1. cubic AsIn4P3 (P-43m, #215), (110) surface, top layer In2AsP, then In2P2, from the bulk band edges: r2SCAN+rVV10 E_vac − E_CBM 4.5 eV
2. rhombohedral chromium(III) sulfate (R-3, #148), (01-12) surface, top layer O, then O and O, from the bulk band edges: r2SCAN+U E_vac − E_CBM 5.5 eV
3. tetragonal CuGe2O7Sr2 (P-421m, #113), (110) surface, top layer GeO, then 2 O, from the bulk band edges: HSE E_vac − E_CBM 3.0 eV
4. triclinic B2O16PtS4 (P-1, #2), (-111) surface, top layer O, then BO, from the bulk band edges: r2SCAN+rVV10 E_vac − E_CBM 4.5 eV